First-principles data

At the DFT (r2SCAN) level, recoil-free γ-ray resonance absorption by europium-151 in europium iridium germanide EuIr2Ge2 [I4/mmm] shows a Eu Mössbauer isomer shift with respect to EuF3 of -8.5 mm/s, an electric quadrupole interaction parameter eQV_zz for europium of -14.36 mm/s, a Vzz(Eu) of -11.4 ×10²¹ V/m² and a Eu-site field-gradient asymmetry parameter of 0.00.
At the DFT (r2SCAN) level, recoil-free γ-ray resonance absorption by europium-151 in EuYIn2 intermetallic [P4/mmm] shows a Eu Mössbauer isomer shift with respect to EuF3 of -8.7 mm/s, an electric quadrupole interaction parameter eQV_zz for europium of -4.87 mm/s, a Vzz(Eu) of -3.88 ×10²¹ V/m² and a Eu-site field-gradient asymmetry parameter of 0.21.